Crystal	Space group	Functional	Remark	Result
KLi2P9	P1	HSE	-	magnetic moment 0.00 μB/formula unit
Li3Lu2O5Rb	Cmcm	HSE	-	net magnetic moment 0.00 μB per formula unit
Cr3HgO8Y	P63mc	PBE+U	another spin order may be lower	total magnetic moment per formula unit 6.99 Bohr magnetons
Br6SZn4	F-43m	r2SCAN+rVV10	-	net magnetic moment 0.00 μB/formula unit